Calculated properties

A (100)-cut slab of Cu8 Pd1 (around 12 Å thick, {110} surface in the parent cubic setting, substitutional Au on the outermost Cu sites) was studied in r²SCAN, where its work function φ equals 4.94 eV.